Computed values

| Compound | Space group | Theory | Atomic volume [Å³ per atom] |
|---|---|---|---|
| PH4Br | P4/nmm, No. 129 | HSE06+D3 | 13.1 |